Computed values

## FeNbTa [Fmmm]
DFT-HSE06 results
volume of the conventional unit cell: 369.0 Å³
number of formula units Z: 8

## Pb₃Y [Pm3̄m]
DFT-PBEsol results
volume of the conventional unit cell: 111.1 Å³
number of formula units Z: 1

## Si2CGe [P-4m2]
SG4 results
volume of the conventional unit cell: 118.6 Å³
number of atoms in the cell: 8

## AlSiCN [P3m1]
DFT (LDA) results
volume of the conventional unit cell (Z = 1): 41.03 Å³
volume per atom: 10.26 Å³

## Ga₂BaAs₂ [P2₁/c]
PET-OMAD-S (machine-learned potential) results
volume of the conventional unit cell: 503.1 Å³
number of atoms in the cell: 20

## Zn₃CdSe₂Te₂ [R3m]
PET-OMat-S (machine-learned potential) results
volume of the conventional unit cell (hexagonal axes): 674.5 Å³
number of formula units Z: 3

## BaSiGe [P2₁3]
PET-OMAD-S (machine-learned potential) results
volume of the conventional unit cell (12 atoms): 311.8 Å³

## Mn₃Ag₂Cl₈ [C2/m]
r2SCAN+U+rVV10 results
volume of the conventional unit cell (Z = 2): 588.9 Å³
volume per atom: 22.65 Å³

## In₅Pt₃Mg [C2/c]
DFT-r2SCAN results
volume of the conventional unit cell (36 atoms): 778.7 Å³
volume per atom: 21.63 Å³

## ZrHfPbBaO₆ [Pmmm]
PET-OMat-S (machine-learned potential) results
volume of the conventional unit cell (10 atoms): 147.6 Å³

## α-Ti [P63/mmc]
PET-OMat-S (machine-learned potential) results
volume of the conventional unit cell (2 atoms): 34.67 Å³
volume per atom: 17.33 Å³

## Sr4In6O12Te [I-43m]
DFT-r2SCAN results
volume of the conventional unit cell (46 atoms): 1075 Å³

## Pt₆Hf₄Cd₃Mg [Pm]
DFT-HSE06 results
volume of the conventional unit cell: 265.9 Å³
number of formula units Z: 1
volume per atom: 18.99 Å³

## Fe₃SeTe₂ [P4mm]
PBE+D3(BJ) results
volume of the conventional unit cell (Z = 2): 231.5 Å³

## Co₅MoTi₆ [Immm]
DFT-r2SCAN results
volume of the conventional unit cell: 328.3 Å³
number of formula units Z: 2

## Mn₂MgP₂ [P4̄m2]
r2SCAN+rVV10 results
volume of the conventional unit cell (Z = 1): 96.55 Å³

## InNi₂Sb [P2₁]
DFT-r2SCAN results
remark: doubtful
volume of the conventional unit cell (Z = 2): 133.4 Å³

## TiLaAsO [P4/nmm]
DFT-r2SCAN results
volume of the conventional unit cell: 156.9 Å³
number of formula units Z: 2

## ReW₉ [P4/mmm]
DFT-r2SCAN results
volume of the conventional unit cell (10 atoms): 158.0 Å³
volume per atom: 15.80 Å³

## La₄TeSe₃At₄ [Cm]
r2SCAN+D4 results
volume of the conventional unit cell (24 atoms): 974.9 Å³

## SiBCP [P3m1]
DFT-r2SCAN results
volume of the conventional unit cell (Z = 1): 44.08 Å³
volume per atom: 11.02 Å³

## Co₂Zr₂Si [Cmmm]
DFT-r2SCAN results
volume of the conventional unit cell (10 atoms): 160.0 Å³
volume per atom: 16.00 Å³

## Pt2O2(SeO3) [Ibam]
r2SCAN+rVV10 results
volume of the conventional unit cell: 855.7 Å³
number of formula units Z: 8

## Pd₈PtCa₃ [R3̄m]
TM results
volume of the conventional unit cell (hexagonal axes): 650.4 Å³
number of atoms in the cell: 36